Calculated properties

When a F_{O} center in KAgO (space group I4/mmm, No. 139) is calculated with r2SCAN with HSE06 band edges, the E_ZPL (hole capture, initial charge 0) is 1.92 eV, the relaxation energy for hole capture in charge state 0 is 0.78 eV, the mean energy of the phonons coupled to hole capture by a centre of charge 0 is 29 meV, the lower-bound Huang-Rhys factor for capture of a hole by the defect with charge 0 is 26.3, the classical hole capture barrier (q = 0) is 0.43 eV and the PL peak position for radiative hole capture by the 0 charge state is 1.15 eV.
When O on Sb's site in Ba3Sr3Sb2N2 (space group P63/mmc) (site 2a at 0 0 0) is calculated with r2SCAN+rVV10 with HSE06 band edges (remark: further charges may be stable), the E_ZPL (hole capture, initial charge 0) is 0.82 eV, the relaxation energy for hole capture in charge state 0 is 0.36 eV, the mean energy of the phonons coupled to hole capture by a centre of charge 0 is 27 meV, the lower-bound Huang-Rhys factor for capture of a hole by the defect with charge 0 is 13.1 and the PL peak position for radiative hole capture by the 0 charge state is 0.46 eV.
When F vacancy in LiCaTmF6 (space group P42nm) (site 4c at 0.2 0.2 0.51) is calculated with r2SCAN with HSE06 band edges (remark: further charges may be stable), the E_ZPL (hole capture, initial charge 0) is 7.59 eV, the relaxation energy for hole capture in charge state 0 is 2.04 eV, the mean energy of the phonons coupled to hole capture by a centre of charge 0 is 37 meV, the lower-bound Huang-Rhys factor for capture of a hole by the defect with charge 0 is 54.9, the classical hole capture barrier (q = 0) is 3.77 eV and the PL peak position for radiative hole capture by the 0 charge state is 5.55 eV.
When a H_{i} center in Na2PtH6 (space group Fm-3m, No. 225) is calculated with r2SCAN with HSE06 band edges, the E_ZPL (hole capture, initial charge -1) is 3.80 eV, the relaxation energy for hole capture in charge state -1 is 0.70 eV and the PL peak position for radiative hole capture by the -1 charge state is 3.09 eV.